ScAlN2(100) [wurtzite (11-20)]/ScAl3N4(010) [wurtzite (11-20)]
functional: r²SCAN+rVV10 with HSE06 band edges
valence offset (film less substrate): 0.24 eV
conduction offset (film less substrate): -0.59 eV

Al2TaTi3N2 in P-3m1, trigonal, -1.5% strain applied along the [11-20] axis
functional: r2SCAN
computed band gap: 0.0 eV

CuNi2Co in P4/mmm, tetragonal
functional: r2SCAN
nearest neighbours (Co–Ni): 2.44 Å
nearest neighbours (Cu–Cu): 2.48 Å

ordered Hg0.5Zn0.5Te in R3m, rhombohedral
functional: HSE06
computed band gap: 0.8 eV

Au4CuPd2 in C2/m, monoclinic
functional: r2SCAN
electrons per atom (filled shells, Pd 4d): 9.5
band centre from the Fermi level (filled shells, Pd 4d): -2.29 eV
electrons per atom (filled shells, Cu 3d): 9.8
band centre from the Fermi level (filled shells, Cu 3d): -2.16 eV
electrons per atom (filled shells, Au 5d): 9.7
band centre from the Fermi level (filled shells, Au 5d): -4.29 eV

V2Gd2O7 in C2, monoclinic
functional: r²SCAN+U and HSE06
remark: has imaginary modes
electronic permittivity: 4.34
refractive index: 2.08
birefringence: 0.238
reflectance below the gap: 0.124
electronic polarisability: 20.6 Å³ per formula unit
highest polar longitudinal frequency: 851 cm-1

Li4Ca2MgSi2N6 in C2/m, Cr on Mg's site
functional: r²SCAN with HSE06 band edges
remark: further charges may be stable
zero phonon line (electron capture at charge +1): 3.12 eV
relaxation energy (electron capture at charge +1): 1.15 eV
mean phonon energy (electron capture at charge +1): 55 meV
lower bound on the Huang Rhys factor (electron capture at charge +1): 20.8
classical barrier to nonradiative capture (electron capture at charge +1): 0.84 eV
emission peak if radiative (electron capture at charge +1): 1.97 eV

NaSbBr2Cl4 in P42/m, tetragonal
functional: r²SCAN+rVV10
hole mass (in the ab plane): 6.5 m_e
hole mass (along c): 22 m_e